Calculated properties

Formula, Space group, Method, Shear modulus G [GPa], Tensile modulus [GPa]
AlNaSe2, "I-42d, No. 122", DFT-r2SCAN, 10.9, 29.3